Computed values

| Formula | Method | Interface energy [J/m^2] |
|---|---|---|
| Na contact to InAlAs<sub>2</sub>(110) | DFT-r2SCAN | -0.753 |
| Nb3Sn on AlN(000-1) | DFT-r2SCAN | 2.22 |
| ZrSi<sub>2</sub> contact to Si(110), with As segregated at the interface | DFT-r2SCAN | 1.13 |
| Os contact to AlSb(001) | DFT-r2SCAN | 1.53 |
| TiGe2 on InGaP2(001) | DFT-r2SCAN | 0.68 |
| CaGe contact to ZnO(10-10) | DFT-r2SCAN | -1.99 |
| NbPd<sub>3</sub> contact to SiGe(001) | DFT-r2SCAN | -0.12 |
| VB2 on ZnS(110) | DFT-r2SCAN | 1.25 |
| WSi<sub>2</sub> contact to AlSb(110) | DFT-r2SCAN | 1.84 |
| Sc<sub>5</sub>Si<sub>3</sub> contact to Si(110) | DFT-r2SCAN | 0.72 |
| NiGe on CdZnTe2(110) | DFT-r2SCAN | 1.11 |
| AuAl2 on AlGaAs2(001) | DFT-r2SCAN | 0.97 |